First-principles data

Formula, Symmetry, Case, Functional, Result
La3NTe3, "Pnma, no. 62", -, DFT-HSE06, calculated bandgap 1.35 eV
Ta3Mn8In, "P3m1, no. 156", -, DFT-r2SCAN, DOS at EF with SOC 0.67 per eV per atom
alpha-CaAlF5, "C2/c, no. 15", substitutional Si on the Al site, r2SCAN with HSE06 band edges, (1−/1+) thermodynamic transition level above the valence band edge 7.83 eV; (1−/1+) thermodynamic transition level below the conduction band edge 1.80 eV
FeRh4PdGa2, "P4/mmm, no. 123", -, r2SCAN with spin–orbit coupling, total spin magnetisation (μ₀M_spin) 0.61 T
Ti3Nb3Sb2, "Pmm2, no. 25", -, DFT-r2SCAN, mean Bader charge on titanium atoms 0.86 e; mean Bader charge on niobium atoms 0.09 e; mean Bader charge on antimony atoms -1.44 e
Zr3Ti3W4Se6S14, "P3, no. 143", -, r2SCAN+rVV10, calculated density 5.37 g/cm^3; decomposition energy (negative if stable) 52 meV atom⁻¹; cohesion energy 5.43 eV atom⁻¹; D(EF) 0.04 per eV per atom
Gd2AsO2, "I4/mmm, no. 139", -, DFT-r2SCAN, calculated bandgap 0.00 eV
CaYAg2, "P4/mmm, no. 123", -, DFT-r2SCAN, optical absorption per unit volume of a small spherical particle in water between 400 and 700 nm 40 μm²/μm³; optical absorption per unit volume of a small spherical particle in water between 700 and 1350 nm 7.0 μm²/μm³
Ba2GaSnAs, "P21/m, no. 11", negative charge carriers (e⁻), HSE06 with spin–orbit coupling, thermoelectric power at 900 K and a carrier density of 1e+18 cm⁻³ 41 μV/K; thermoelectric power at 900 K and a carrier density of 1e+20 cm⁻³ -208 μV/K; thermoelectric power at 900 K and a carrier density of 1e+21 cm⁻³ -99 μV/K
EuIr4B4, "P42/n, no. 86", -, DFT-r2SCAN, mean Bader charge on europium atoms 1.50 e; mean Bader charge on iridium atoms -0.54 e; mean Bader charge on boron atoms 0.17 e
MgTi4AlN2, "P-6m2, no. 187", -, DFT-r2SCAN, calculated bandgap 0.00 eV
Zr3IrN, "Cmcm, no. 63", -, DFT-r2SCAN, Vzz(N) -0.59 ×10²¹ V/m²; nitrogen electric field gradient (EFG) asymmetry parameter 0.04; N quadrupolar coupling constant CQ (absolute value) 0.293 MHz; highest N NQR frequency 0.223 MHz